DFT results

AgAlCl4 (silver aluminum chloride) in P-42c by HSE => theoretical minimum direct energy gap 5.26 eV, crystallographic density Dx 2.37 g/cm³, E_hull (compound itself excluded from the hull) -51 meV per atom
Zn2TeI2 in I-4m2 by r²SCAN+rVV10 => theoretical band gap Eg 2.38 eV